{"formula": "As4Cl2Cu2S3", "sg": "P2_1/m", "xc": "r²SCAN+rVV10", "average QTAIM atomic volume of Cu [Å^3]": 13.2, "average QTAIM atomic volume of As [Å^3]": 23.5, "average QTAIM atomic volume of S [Å^3]": 22.9, "average QTAIM atomic volume of Cl [Å^3]": 27.3}
{"formula": "Co3O13P3Sr", "sg": "P2_1/m", "xc": "r²SCAN+U", "average QTAIM atomic volume of Sr [Å^3]": 16.5, "average QTAIM atomic volume of Co [Å^3]": 8.2, "average QTAIM atomic volume of P [Å^3]": 2.8, "average QTAIM atomic volume of O [Å^3]": 14.4}
{"formula": "K4Np3O12Sc", "sg": "C2/m", "xc": "r²SCAN+U", "average QTAIM atomic volume of K [Å^3]": 17.7, "average QTAIM atomic volume of Sc [Å^3]": 9.1, "average QTAIM atomic volume of Np [Å^3]": 14.1, "average QTAIM atomic volume of O [Å^3]": 14.7}
{"formula": "Zr4RhSi", "sg": "P4/mcc", "xc": "r2SCAN meta-GGA", "average QTAIM atomic volume of Zr [Å^3]": 18.3, "average QTAIM atomic volume of Rh [Å^3]": 22.4, "average QTAIM atomic volume of Si [Å^3]": 22.1}
{"formula": "Cu6F11O", "sg": "P1", "xc": "r2SCAN meta-GGA", "average QTAIM atomic volume of Cu [Å^3]": 8.9, "average QTAIM atomic volume of O [Å^3]": 12.5, "average QTAIM atomic volume of F [Å^3]": 12.3}
{"formula": "Ca3Ga2Sn2", "sg": "C2/m", "xc": "r2SCAN meta-GGA", "average QTAIM atomic volume of Ca [Å^3]": 15.7, "average QTAIM atomic volume of Ga [Å^3]": 28.1, "average QTAIM atomic volume of Sn [Å^3]": 42.9}
{"formula": "eldfellite (sodium ferric sulfate)", "xc": "r²SCAN+U", "average QTAIM atomic volume of Na [Å^3]": 9.0, "average QTAIM atomic volume of Fe [Å^3]": 7.5, "average QTAIM atomic volume of S [Å^3]": 3.5, "average QTAIM atomic volume of O [Å^3]": 15.3}
{"formula": "Ba2Ca4Sr3", "sg": "C2/m", "xc": "r2SCAN meta-GGA", "average QTAIM atomic volume of Ba [Å^3]": 47.5, "average QTAIM atomic volume of Sr [Å^3]": 43.2, "average QTAIM atomic volume of Ca [Å^3]": 61.4}